Within r²SCAN+rVV10, ordered CsSn0.25Ge0.75Cl3 [Im-3m] is found to have a conduction-band effective mass of 0.31 mₑ.
Within DFT-r2SCAN, CaPtF6 [C2/m] is found to have a conduction-band effective mass of 3.50 mₑ.